crystal	method	free path beyond which half of the heat is carried at 300 K by the Boltzmann equation in r2SCAN [nm]	share of the heat-carrying phonons' scattering that is by four-phonon collisions at 300 K by the Boltzmann equation in r2SCAN [%]
double perovskite Eu2HoTaO6	r²SCAN	41.0	7.0